First-principles data

1. SrAg₁₀In₂ (No. 69): r2SCAN meta-GGA volume of the conventional unit cell 1048 Å³, number of formula units Z 4, volume per atom 20.16 Å³
2. Mn2VNbO6 (R3): MACE-MPA-0 (machine-learned potential) (remark: not the ground state) volume of the conventional unit cell (hexagonal axes, Z = 3) 355.3 Å³, volume per atom 11.84 Å³
3. SnSi₅ (No. 11): PET-MAD-S 1.6 (machine-learned potential) volume of the conventional unit cell (12 atoms) 267.6 Å³, volume per atom 22.30 Å³
4. Nb4VC4 (I4/m): MACE-MPA-0 (machine-learned potential) volume of the conventional unit cell (Z = 2) 216.5 Å³
5. Ir₄B (No. 6): r2SCAN meta-GGA volume of the conventional unit cell (Z = 1) 65.85 Å³, volume per atom 13.17 Å³
6. cubic Cu₂Te: r2SCAN meta-GGA volume of the conventional unit cell (Z = 4) 229.1 Å³, volume per atom 19.09 Å³
7. cubic WC: r2SCAN meta-GGA volume of the conventional unit cell 83.15 Å³, number of formula units Z 4
8. Rb12Th6Se19 (P-1): r2SCAN+rVV10 volume of the conventional unit cell 1255 Å³, number of formula units Z 1, volume per atom 33.93 Å³
9. In₃C₂F (No. 1): r2SCAN meta-GGA volume of the conventional unit cell (Z = 12) 1382 Å³, volume per atom 19.20 Å³
10. CsClO4 (Pnma): r2SCAN meta-GGA volume of the conventional unit cell 464.9 Å³, number of formula units Z 4, volume per atom 19.37 Å³
11. RaBaZr₂O₆ (No. 123): r2SCAN meta-GGA volume of the conventional unit cell (10 atoms) 150.8 Å³
12. Zn₃TeSe₂O₄ (No. 4): r2SCAN+rVV10 volume of the conventional unit cell 320.6 Å³, number of formula units Z 2
13. Hg2Zn3S5 (Imm2): r2SCAN meta-GGA volume of the conventional unit cell 437.6 Å³, number of formula units Z 2, volume per atom 21.88 Å³
14. TiIrSi₂ (No. 47): PET-OMat-S (machine-learned potential) volume of the conventional unit cell (4 atoms) 55.50 Å³
15. C15 HfV₂ (No. 227): BLYP volume of the conventional unit cell (Z = 8) 402.5 Å³
16. half-Heusler ScPtSn: r2SCAN meta-GGA volume of the conventional unit cell 259.5 Å³, number of atoms in the cell 12
17. Ti₂Hf₅C₇ (No. 160): PET-OMat-S+D3(BJ) (machine-learned potential) volume of the conventional unit cell (hexagonal axes) 617.5 Å³, number of formula units Z 3
18. Ag2ZnSnS4 (I-42m): r2SCAN+rVV10 volume of the conventional unit cell 361.0 Å³, number of atoms in the cell 16
19. Ti₂Ir₅Pt (No. 55): r2SCAN meta-GGA volume of the conventional unit cell (Z = 2) 229.9 Å³
20. Fr₄HBr₃ (No. 65): r2SCAN+rVV10 volume of the conventional unit cell 745.8 Å³, number of atoms in the cell 16
21. antifluorite Na₂Se (No. 225): r2SCAN-L volume of the conventional unit cell 305.9 Å³, number of formula units Z 4
22. Cu₂Ga₂Te₃S (No. 5): r2SCAN meta-GGA volume of the conventional unit cell 398.4 Å³, number of formula units Z 2
23. Ba2Mn7F18 (P-1): PBE+U volume of the conventional unit cell 393.9 Å³, number of atoms in the cell 27, volume per atom 14.59 Å³
24. Ca₅Ga₂As₆ (No. 55): DFT (PBEsol) volume of the conventional unit cell (Z = 2) 608.7 Å³
25. NiTiSiO₅ (No. 14): r2SCAN+U volume of the conventional unit cell 369.0 Å³, number of formula units Z 4
26. BeCdPb2P4 (I-4): PET-OMAD-S (machine-learned potential) volume of the conventional unit cell 372.6 Å³, number of atoms in the cell 16
27. Rb3K3CrBr8 (C2/m): r2SCAN+U+rVV10 volume of the conventional unit cell 1143 Å³, number of formula units Z 2, volume per atom 38.10 Å³
28. Ti8Fe2ZnCd (I4/mmm): HSE06 hybrid DFT volume of the conventional unit cell 374.8 Å³, number of formula units Z 2, volume per atom 15.62 Å³
29. InTe (No. 225): PBEsol+D3(BJ) volume of the conventional unit cell 223.1 Å³, number of formula units Z 4, volume per atom 27.89 Å³
30. Nb₄Mo₁₀P₇S₁₄ (No. 174): r2SCAN+rVV10 volume of the conventional unit cell 1191 Å³, number of atoms in the cell 70
31. MnTe (No. 194): DFT (PBEsol) volume of the conventional unit cell 85.97 Å³, number of formula units Z 2
32. TiCu₂Sn (No. 123): SevenNet-l3i5 (machine-learned potential) volume of the conventional unit cell 63.41 Å³, number of formula units Z 1